Within PBEsol, cubic MgZnAl₄O₈ (space group F4̄3m) is found to have a cell volume V of 532.5 Å³ and a number of atoms in the cell of 56.